DFT results

At the r²SCAN level, VCrCo (space group P4/nmm) shows a field gradient Vzz (V) of 0.65 ×10²¹ V/m², a field gradient's asymmetry (V) of 0.00, a quadrupole coupling size (V) of 0.817 MHz, a highest NQR line (V) of 0.175 MHz, a field gradient Vzz (Cr) of 0.24 ×10²¹ V/m² and a field gradient's asymmetry (Cr) of 0.00.
At the r2SCAN+U level, Mg2FeWO6 (space group P21/c) shows an energy above hull of 67 meV/atom and a density of 6.05 g/cm³.
At the PBE0 level, the lanthanum–zinc complex (La_Al–Zn_Al) in sapphire (Al2O3) (remark: La_Al–Zn_Al(+3) may not be converged; the host may rearrange around La_Al–Zn_Al(+2); the host may rearrange around La_Al–Zn_Al(+3)) shows a transition level above valence band (+3/+2) of 0.42 eV.
According to r²SCAN, a (110) slab of B1 ScS (ScS-terminated, with ScS beneath) has an outer atoms move out from slab middle (Sc) of -0.26 Å and an outer atoms move out from slab middle (S) of 0.09 Å.
At the r²SCAN level, Mg2IrGe2 (space group P4/mbm) shows a states at the Fermi level per eV per atom of its element (Ir 5d) of 0.28, a states at the Fermi level per eV per atom of its element (Ge 4s) of 0.004 and a states at the Fermi level per eV per atom of its element (Ge 4p) of 0.16.
According to r2SCAN + SOC, hole transport in Pb2HgO2Cl2 (space group C2/m) has a Seebeck coefficient at 600 K (doping 1e+18 per cm³) of 607 μV/K, a Seebeck coefficient at 600 K (doping 1e+19 per cm³) of 410 μV/K, a Seebeck coefficient at 600 K (doping 1e+20 per cm³) of 225 μV/K and a Seebeck coefficient at 600 K (doping 1e+21 per cm³) of 89 μV/K.
At the DFT-LDA level, a (110) slab of CsPSSe2 (space group Immm) (t_film = 22.7 Å) shows a calculated band gap of 1.4 eV.
According to r²SCAN, NbZrCN (space group Pmm2) has a volume of 12 Å³/atom.
According to HSE, C18H16F4N2 (space group P-1) has a calculated band gap of 4.2 eV.
At the r2SCAN with HSE06 band edges level, the 4H-SiC(000-1)–Ca5Sb3 interface (remark: this method failed its lab check) shows an electron barrier of 2.29 eV and a hole barrier of 0.84 eV.
According to r2SCAN+rVV10, CsTlSiTeSe2 (space group C2/m) has a volume of 35 Å³/atom.
At the r²SCAN level, Cr9CoB6 (space group I4/m) shows a shear modulus of 193 GPa, a Young's modulus of 441 GPa, a Poisson ratio of 0.14, a density of 6.72 g/cm³, a hydrostatic bulk modulus of 206 GPa and a universal anisotropy index of 0.10.